First-principles data

Calculations on MgAl₂O₄ (magnesium aluminate) (#156) with r2SCAN yield an electron band mass of 0.42 m₀.